Calculated properties

At the r²SCAN level, Ca₃NiAl₃Sn₂ (No. 189) shows a D(EF) of 0.32 per eV per atom.
At the r²SCAN+rVV10 level, Dy6CoTe2 (P-62m) shows a D(EF) of 0.80 per eV per atom.
According to r²SCAN, Ni₄BiSb₁₂ (No. 204) has a D(EF) of 0.58 per eV per atom.
At the r²SCAN level, Ba₂Pd₃Ag (No. 166) shows a D(EF) of 0.57 per eV per atom.
At the r²SCAN level, MoCr₄Al (No. 216) shows a D(EF) of 0.55 per eV per atom.
At the r²SCAN level, La₅RhSi₂ (No. 62) shows a D(EF) of 0.63 per eV per atom.
According to r²SCAN, CePdZn (P-62m) has a D(EF) of 1.00 per eV per atom.
According to r²SCAN, LaMg₂Ru (No. 63) has a D(EF) of 0.77 per eV per atom.
At the r²SCAN level, YCo₂Al₈ (No. 55) shows a D(EF) of 0.35 per eV per atom.
At the r²SCAN level, Mn₅Ga₂Al (No. 139) shows a D(EF) of 0.49 per eV per atom.
At the r²SCAN level, Y₃Au₄Zn₂ (No. 38) shows a D(EF) of 0.58 per eV per atom.
At the r²SCAN level, Ca2CuZn (Amm2) shows a D(EF) of 0.62 per eV per atom.
According to r²SCAN, CaEu₂Al₂Ge₄ (No. 12) has a D(EF) of 0.15 per eV per atom.
At the r²SCAN level, Ca₄Au₃Al (No. 25) shows a D(EF) of 0.64 per eV per atom.
At the r²SCAN level, beta-Ta (P42/mnm) shows a D(EF) of 0.70 per eV per atom.
At the r²SCAN level, CaZrMn₄Si₄ (No. 123) shows a D(EF) of 0.36 per eV per atom.